trigonal SrRu₂S₆ [P3̄1m] by r2SCANh => calculated VBM–CBM gap 0.4 eV
cubic Ag₄CdSn [F4̄3m] by r2SCAN meta-GGA => calculated VBM–CBM gap 0.0 eV
trigonal RbTmSnBr₆ [P312] by r2SCAN+rVV10 (remark: 4f levels left out) => calculated VBM–CBM gap 3.8 eV
orthorhombic ZrTaAu₈ [Cmmm] by HSE06 hybrid DFT => calculated VBM–CBM gap 0.0 eV
LiCu3AlSbO6 [P6322] by HSE06 hybrid DFT => calculated VBM–CBM gap 2.4 eV
CuPdGaO4 [Imma] by HSE06 hybrid DFT => calculated VBM–CBM gap 0.8 eV
tetragonal BaSe₂S [P4̄2₁m] by HSE06 hybrid DFT => calculated VBM–CBM gap 1.9 eV
orthorhombic LaLuTa₂N₄O₂ [Fmm2] by HSE06 hybrid DFT => calculated VBM–CBM gap 1.9 eV
orthorhombic MgGaBr₃ [Pnma] by r2SCAN+rVV10 => calculated VBM–CBM gap 2.8 eV
rhombohedral SrCaTe₂ [R3m] by DD-RSH-CAM => calculated VBM–CBM gap 2.8 eV
LuB12 [Fm-3m] by r2SCAN meta-GGA => calculated VBM–CBM gap 0.0 eV; vs experiment: band gap 0 eV (a metal, no gap)
orthorhombic K₂CuP [Cmcm] by HSE06 hybrid DFT => calculated VBM–CBM gap 1.9 eV
tetragonal TaRu, under 8 GPa by LAK => calculated VBM–CBM gap 0.0 eV
orthorhombic Y₂Co₃ [Cmce], spin-restricted by r2SCAN+rVV10 => calculated VBM–CBM gap 0.0 eV
tetragonal Cd₂SSe [I4₁/amd], +1.5% (001) biaxial strain by HSE06 hybrid DFT => calculated VBM–CBM gap 0.6 eV
M-type gadolinium tantalate [C2/c] by HSE06 hybrid DFT (remark: doubtful: the k-points may have missed a band edge, or a crossing of bands) => calculated VBM–CBM gap 5.7 eV